Calculated properties

Zn2NpO2(PO4)2 (space group C2/m) by r2SCAN shifted to the HSE06 gap → onset of direct absorption at 1 per μm 3.84 eV, theoretical onset above band gap 0.57 eV, onset of direct absorption at 10 per μm 4.25 eV, direct absorption at 589 nm 0.00 per μm, efficiency of an ideal solar cell 0.5 μm thick by direct absorption 0.2 %
Mg3VIr4 (space group P4/mmm) by r2SCAN → energy of formation -0.43 eV/atom
LiCuPtO4 (space group Imma) by r2SCAN+U → states at the Fermi level per eV per atom of its element (Cu 3d) 0.28, states at the Fermi level per eV per atom of its element (Pt 5d) 0.66, states at the Fermi level per eV per atom of its element (O 2p) 0.41
Ga2SiS (space group I-42d), at 600 K by r2SCAN → frequency below which heat is carried (50%) 46 cm-1, frequency below which heat is carried (90%) 111 cm-1
Li2CaOS (space group P4/mmm) by r2SCAN → theoretical band gap 3.33 eV
Ge0.23Sb0.11Se0.42S0.24 glass by r2SCAN+rVV10 (remark: a learned potential made the glass) → harmonic heat capacity (100 K) 0.222 J/(g K), harmonic heat capacity (150 K) 0.272 J/(g K), harmonic heat capacity (200 K) 0.300 J/(g K), harmonic heat capacity (250 K) 0.316 J/(g K), harmonic heat capacity (300 K) 0.326 J/(g K), harmonic heat capacity (400 K) 0.336 J/(g K)
InTiSbO6 (space group P-31c), positive charge carriers (holes) by HSE06 + SOC → Seebeck coefficient at 600 K (doping 1e+18 per cm³) 854 μV/K, Seebeck coefficient at 600 K (doping 1e+19 per cm³) 656 μV/K, Seebeck coefficient at 600 K (doping 1e+20 per cm³) 458 μV/K, Seebeck coefficient at 600 K (doping 1e+21 per cm³) 260 μV/K
Sr2CuZn (space group R3m), +1.2% uniaxial strain along [11-20] by PBEsol → density of states within about 0.2 eV of the Fermi level 0.661 states/eV per atom, mean Fermi velocity 5.006 10⁵ m/s, energy relative to the unstrained cell 0.328 meV/atom, uniaxial stress, positive in tension 0.316 GPa
La6PdCl11 (space group C2/m) by HSE06 → theoretical band gap 0.37 eV
NpNi2 (space group Fd-3m) by rVV10 → energy of formation -0.27 eV/atom
ErWB4 (space group Pbam) by r2SCAN → field gradient Vzz (W) -9.86 ×10²¹ V/m², field gradient's asymmetry (W) 0.02
C20H15NO3 (space group P-1) by r2SCAN + SOC → valence spin splitting 0.00 meV, valence spin splitting coefficient α 0.00 eV Å, conduction spin splitting 0.00 meV, conduction spin splitting coefficient α 0.00 eV Å
AlGaN2(10-10)/Y3Ge5 interface by r2SCAN → interface energy 0.72 J/m²
AgCuGa2Se4 (space group I-4) by HSE06 → energy of formation -0.60 eV/atom
SeOCl2 (space group P21/m), at 2 GPa by r2SCAN+D3(BJ) → longest distance from Se to its first shell of neighbours 1.609 Å, change in volume -11.97 %
Fe2Al (space group P-3m1) by PET-OMat-S (machine-learned potential) → elastic constant C44 68.39 GPa, Poisson's ratio (Hill average) 0.265, longitudinal speed of sound in a polycrystal 6.074 km/s, transverse speed of sound in a polycrystal 3.434 km/s, elastic Debye temperature 492.8 K
CsNa2Sb (space group Fm-3m) by SCAN → mean electron mass 0.30 m_e
glassy Co0.54Zr0.2Fe0.19B0.07 by r2SCAN (remark: a learned potential made the glass) → harmonic heat capacity (500 K) 0.392 J/(g K), harmonic heat capacity (600 K) 0.396 J/(g K)
KBiF4 (space group P4/mmm) by LDA → mean electron mass 0.49 m_e
Ag2GeS3(110)/MgTa2O6(100) heterostructure by r2SCAN+rVV10 with HSE06 band edges → valence offset (film less substrate) 2.77 eV, conduction offset (film less substrate) -0.0538 eV
kagome FeGe, at 600 K by r2SCAN → cubic forces at classical thermal displacements percent of harmonic 23, four phonon percent of heat carrying phonons scattering 14, tunnelling percent of conductivity 7
ordered RuCl2.5I0.5 (space group Amm2) by HISS (remark: doubtful: the result may owe much to the strain of another method's geometry) → density of states within about 0.4 eV of the Fermi level 0.246 states/eV per atom
Ca4Au2S (space group P21/m) by PBEsol → energy of formation -0.83 eV/atom
BaGaGe (space group P63/mmc) by M11-L → density of states within about 0.4 eV of the Fermi level 0.466 states/eV per atom